We ran optPBE-vdW on Ga6Ba (P4/mmm, #123) and found that its cell volume V is 164.4 Å³ and its number of formula units Z is 1.
When β-magnesium pyrovanadate is calculated with HSE06, the unit cell volume is 267.5 Å³ and the number of atoms in the cell is 22.
We ran r2SCAN on CuIr (P4/mmm) and found that its cell volume (Z = 1) is 26.21 Å³.
When Rb2Li2GeO4 (C2/m) is calculated with optB88-vdW, the unit cell volume (Z = 2) is 233.4 Å³.
We ran HSE06+D3 on ottemannite tin sesquisulfide (Pnma, #62) and found that its unit-cell volume is 445.2 Å³ and its number of formula units Z is 4.
We ran PBEsol on tetranickel nitride (P-43m, #215) and found that its unit cell volume is 51.58 Å³, its number of formula units Z is 1 and its volume per atom is 10.32 Å³.
When Ga2BaLi2 (I4/mmm, #139) is calculated with PBEsol, the unit cell volume is 234.5 Å³, the number of formula units Z is 2 and the volume per atom is 23.45 Å³.
When BaGaBi2 (I4/mmm) is calculated with r2SCAN, the cell volume is 541.0 Å³, the number of formula units Z is 4 and the volume per atom is 33.81 Å³.
We ran r2SCAN on Ag3F5 (C2/m) and found that its cell volume V is 476.5 Å³ and its number of formula units Z is 4.
When Cu3WTi4 (P4/mmm, #123) is calculated with PBEsol, the unit cell volume (8 atoms) is 115.9 Å³.
We ran optB88-vdW on fcc Ir (Fm-3m) and found that its unit cell volume (4 atoms) is 58.64 Å³ and its volume per atom is 14.66 Å³.
We ran r2SCAN on Hf4CNS2 (P-3m1, #164) and found that its unit-cell volume is 116.9 Å³ and its number of formula units Z is 1.